According to r2SCAN meta-GGA, hexagonal YBa₃B₉O₁₈ (P6₃/m) has a formation energy relative to the convex hull of 8 meV/atom, an E_coh of 6.71 eV per atom and a D_calc of 3.87 g/cm3. When it is measured, the density is 3.89 g/cm³ (calculated from X-ray cell).
According to r²SCAN+rVV10, Rb3Cr2NpSe6 (C2/m) has a formation energy relative to the convex hull of 44 meV/atom, an E_coh of 3.88 eV per atom, a D_calc of 5.54 g/cm3 and a formation energy with SOC of -1.277 eV per atom.
At the r²SCAN+U level, monoclinic RuMnLaSrO₆ (Pc) shows a formation energy relative to the convex hull of 0.0 meV/atom and a D_calc of 6.30 g/cm3.
According to r²SCAN+U+rVV10, monoclinic VInMgCl₆ (C2) has a formation energy relative to the convex hull of 97 meV/atom and a D_calc of 2.83 g/cm3.
At the r²SCAN+rVV10 level, Fr2AgBr5 (I4mm) shows a formation energy relative to the convex hull of 65 meV/atom, a D_calc of 5.19 g/cm3 and a formation energy with SOC of -1.125 eV per atom.
At the r²SCAN+rVV10 level, C8H8N18O8 (P-1) shows a formation energy relative to the convex hull of 479 meV/atom, an E_coh of 4.59 eV per atom and a D_calc of 1.95 g/cm3.
At the r²SCAN+rVV10 level, orthorhombic LuSAt (Pmmn) shows a formation energy relative to the convex hull of 0.0 meV/atom, a D_calc of 6.88 g/cm3 and a formation energy with SOC of -1.799 eV per atom.
At the r²SCAN+U level, monoclinic UO₅As (C2/c) shows a formation energy relative to the convex hull of 0.0 meV/atom and a D_calc of 5.74 g/cm3.
According to r²SCAN+rVV10, tetragonal CuN₃ (I4₁/amd) has a formation energy relative to the convex hull of 598 meV/atom, an E_coh of 4.07 eV per atom and a D_calc of 3.85 g/cm3. Experiment gives CuN3 (I41/a) a density of 3.26 g/cm³.
According to r²SCAN+rVV10, triclinic C₈H₈Cl₂N₄Pd (P-1) has a formation energy relative to the convex hull of 332 meV/atom, an E_coh of 4.68 eV per atom and a D_calc of 2.18 g/cm3.
At the r²SCAN+U+rVV10 level, monoclinic VFe₂Cl₈ (C2/m) shows a formation energy relative to the convex hull of 87 meV/atom and a D_calc of 2.71 g/cm3.
According to r²SCAN+rVV10, tetragonal PaCs₂TeI₅ (I4mm) has a formation energy relative to the convex hull of 48 meV/atom, an E_coh of 3.41 eV per atom, a D_calc of 5.15 g/cm3 and a formation energy with SOC of -1.389 eV per atom.
At the r²SCAN+U level, orthorhombic CdCoAsO₅H (Pnma) shows a formation energy relative to the convex hull of 0.0 meV/atom and a D_calc of 5.41 g/cm3.
According to r²SCAN+rVV10, monoclinic NpUK₂S₄ (P2/m) has a formation energy relative to the convex hull of 0.0 meV/atom, an E_coh of 4.99 eV per atom, a D_calc of 5.26 g/cm3 and a formation energy with SOC of -1.829 eV per atom.
At the r²SCAN+U level, cubic ULuF₆ (Fm-3m) shows a formation energy relative to the convex hull of 137 meV/atom and a D_calc of 4.90 g/cm3.
At the r²SCAN+rVV10 level, C6H15AgF6N3P (P-1) shows a formation energy relative to the convex hull of 100 meV/atom, an E_coh of 4.18 eV per atom and a D_calc of 2.34 g/cm3.
At the r²SCAN+rVV10 level, triclinic C₉H₁₃NO₁₀ (P-1) shows a formation energy relative to the convex hull of 132 meV/atom, an E_coh of 4.77 eV per atom and a D_calc of 1.69 g/cm3.
At the r²SCAN+rVV10 level, Cs2KPBr6 (P21/c) shows a formation energy relative to the convex hull of 58 meV/atom, an E_coh of 2.83 eV per atom and a D_calc of 3.81 g/cm3.
At the r²SCAN+rVV10 level, tetragonal HfRb₂I₄Br₂ (I4/mmm) shows a formation energy relative to the convex hull of 8 meV/atom, an E_coh of 3.44 eV per atom, a D_calc of 4.82 g/cm3 and a formation energy with SOC of -1.529 eV per atom.
According to r2SCAN meta-GGA, trigonal ZnCoRbH₆ (P312) has a formation energy relative to the convex hull of 0.0 meV/atom, an E_coh of 2.48 eV per atom and a D_calc of 3.50 g/cm3.
According to r²SCAN+U, monoclinic V₂TiK₃O₈ (C2/m) has a formation energy relative to the convex hull of 31 meV/atom and a D_calc of 3.18 g/cm3.
At the r²SCAN+U level, rhombohedral PuTl₃Na₃Br₈ (R-3m) shows a formation energy relative to the convex hull of 64 meV/atom and a D_calc of 5.13 g/cm3.
At the r2SCAN meta-GGA level, rhombohedral Ta₃ScCa₃N₈ (R-3m) shows a formation energy relative to the convex hull of 83 meV/atom, an E_coh of 6.28 eV per atom, a D_calc of 7.10 g/cm3 and a formation energy with SOC of -1.447 eV per atom.
According to r²SCAN+rVV10, triclinic CdKGeP₂ (P-1) has a formation energy relative to the convex hull of 0.0 meV/atom, an E_coh of 3.03 eV per atom and a D_calc of 3.90 g/cm3.